Simulation summary

Within r²SCAN, Gd3AlO6 in Cmc21 (at 300 K) is found to have a lattice thermal conductivity of 4.8 W/(m K), an isotopically pure lattice thermal conductivity of 4.8 W/(m K), a lattice thermal conductivity in 100 nm grains of 3.0 W/(m K), a lattice thermal diffusivity of 2.0 mm²/s, an isochoric heat capacity of 2.37 MJ/(m³ K) and a heat capacity weighted anharmonic linewidth percent of frequency of 2.0.
The (100) face of sodalite-type Mg₄P₆N₁₂S (terminated by a half-occupied layer of P over 2 Mg) was studied in r²SCAN, where its outer atoms move out from slab middle (P) equals 0.14 Å.
Within HSE06+BSE, MgInGaO₄ in R3m ((0001) plane strained biaxially by -3%) is found to have a binding energy of the lowest direct exciton of 0.433 eV and a refractive index at 589 nm with excitons of 1.946.
LiZnCrF₆ in P3̄1c was studied in HSE06, where its sizes of the largest moments within atomic spheres (Cr) equals 2.44 μB.
RbNaIn₂I₆ in R3 was studied in r2SCAN+rVV10, where its energy above hull equals 75 meV/atom, its cohesive energy equals 2.53 eV/atom, its density equals 4.34 g/cm³ and its formation energy with spin-orbit coupling equals -0.923 eV/atom.
HfTi₃O₅ in C2/m was studied in r2SCAN+U (remark: the magnetic order is undecided), where its largest atomic moment equals 1.08 μB, its magnetisation equals 0.13 T and its size of the spin polarisation at Fermi level equals 34 %.
Sr2Au2In in C2/c was studied in r²SCAN, where its formation energy equals -0.75 eV per atom.
Within r²SCAN, CaCuAuSn₂ in P2/m ((1+1) SL) is found to have a formation energy of -0.42 eV per atom.
Holes in CaGeO3 wollastonite in P-1 was studied in r2SCAN + spin-orbit coupling (remark: The holes are so heavy that they may hop rather than move in bands, which the calculation assumes), where its Seebeck coefficient at 600 K (doping 1e+18 per cm³) equals 793 μV/K, its Seebeck coefficient at 600 K (doping 1e+19 per cm³) equals 594 μV/K, its Seebeck coefficient at 600 K (doping 1e+20 per cm³) equals 396 μV/K and its Seebeck coefficient at 600 K (doping 1e+21 per cm³) equals 200 μV/K.
BaSrCaWO₆ in P222 was studied in r²SCAN, where its electron mass (along b) equals 0.95 m_e, its electron mass (along a) equals 1.1 m_e and its electron mass (along c) equals 1.6 m_e.
Within PET-OMat-S (machine-learned potential), TiMnIr₈ in P4/m is found to have a shear modulus (Hill average) of 161.1 GPa, a Young's modulus (Hill average) of 401.4 GPa, a highest zone-centre vibration of the computed cell of 243.5 cm⁻¹, an energy of mixing from MnIr4 and TiIr4 in the I4/m structure of 4.625 meV/atom, a Poisson's ratio (Hill average) of 0.246 and a longitudinal speed of sound in a polycrystal of 5.028 km/s.
HfTiMoAl in P4mm was studied in r²SCAN, where its quadrupole coupling size (Ti) equals 4.11 MHz, its highest NQR line (Ti) equals 0.881 MHz, its field gradient Vzz (Mo) equals 7.54 ×10²¹ V/m², its field gradient's asymmetry (Mo) equals 0.00, its quadrupole coupling size (Mo) equals 4.01 MHz and its highest NQR line (Mo) equals 1.20 MHz.